compound  space group  functional  result  experiment
Sc2MnPtC  P4/mmm, tetragonal  r2SCAN  E above hull 0.0 meV per atom; cohesive energy (E_coh) 5.71 eV per atom; DOS(E_F) 0.33 per eV per atom; γ_bare 3.90 mJ/(mol K²); density 7.58 g/cm^3; ΔE_f with SOC -0.780 eV per atom  -
Co5Ni2Ga  Amm2, orthorhombic  r2SCAN  E above hull 84 meV per atom; cohesive energy (E_coh) 4.51 eV per atom; DOS(E_F) 0.84 per eV per atom; γ_bare 15.84 mJ/(mol K²); density 9.11 g/cm^3  -
EuGa2Al2  I4/mmm, tetragonal  r2SCAN  E above hull 0.0 meV per atom; cohesive energy (E_coh) 3.50 eV per atom; DOS(E_F) 0.29 per eV per atom; γ_bare 3.45 mJ/(mol K²); density 5.75 g/cm^3  -
Y2HfIr3  P4/mmm, tetragonal  r2SCAN  E above hull 1 meV per atom; cohesive energy (E_coh) 6.92 eV per atom; DOS(E_F) 0.41 per eV per atom; γ_bare 5.82 mJ/(mol K²); density 13.51 g/cm^3; ΔE_f with SOC -0.910 eV per atom  -
CaIr2Ga2  I4/mmm, tetragonal  r2SCAN  E above hull 49 meV per atom; cohesive energy (E_coh) 5.01 eV per atom; DOS(E_F) 0.32 per eV per atom; γ_bare 3.75 mJ/(mol K²); density 10.16 g/cm^3; ΔE_f with SOC -0.594 eV per atom  -
Pd4S  P-42_1c, tetragonal  r2SCAN  E above hull 0.0 meV per atom; cohesive energy (E_coh) 4.09 eV per atom; DOS(E_F) 0.49 per eV per atom; γ_bare 5.75 mJ/(mol K²); density 10.2 g/cm^3  density 10.27 g/cm³ (single crystal, 298 K)
Zn18Al11  Cm, monoclinic  r2SCAN  E above hull 103 meV per atom; cohesive energy (E_coh) 2.17 eV per atom; DOS(E_F) 0.29 per eV per atom; γ_bare 19.7 mJ/(mol K²); density 5.34 g/cm^3  -
Ba2Sr3In4  P-3m1, trigonal  r2SCAN  E above hull 64 meV per atom; cohesive energy (E_coh) 2.58 eV per atom; DOS(E_F) 0.61 per eV per atom; γ_bare 12.96 mJ/(mol K²); density 4.82 g/cm^3  -
PdF3  R-3c  r2SCAN  E above hull 20 meV per atom; cohesive energy (E_coh) 3.15 eV per atom; DOS(E_F) 0.15 per eV per atom; γ_bare 1.40 mJ/(mol K²); density 5.26 g/cm^3  -
Fe5Rh6Cu  Cmmm, orthorhombic  r2SCAN  E above hull 0.0 meV per atom; cohesive energy (E_coh) 5.22 eV per atom; DOS(E_F) 0.18 per eV per atom; γ_bare 5.2 mJ/(mol K²); density 9.99 g/cm^3  -
Ce2PbH2  I4/mmm, tetragonal  r2SCAN  E above hull 0.0 meV per atom; cohesive energy (E_coh) 3.82 eV per atom; DOS(E_F) 0.23 per eV per atom; γ_bare 2.75 mJ/(mol K²); density 8.16 g/cm^3; ΔE_f with SOC -0.748 eV per atom  -
Ta4Ir5In  Pmmm, orthorhombic  r2SCAN  E above hull 61 meV per atom; cohesive energy (E_coh) 7.54 eV per atom; DOS(E_F) 0.67 per eV per atom; γ_bare 15.9 mJ/(mol K²); density 18.61 g/cm^3; ΔE_f with SOC -0.551 eV per atom  -